Mn4Co4GeSi3 (Pm) by r2SCAN -> unit cell volume 147.0 Å³, number of formula units Z 1, volume per atom 12.25 Å³
monoclinic BiBeHBO<sub>4</sub>(OH) (Cc, #9) by r2SCAN+rVV10 -> unit cell volume 371.6 Å³, number of formula units Z 4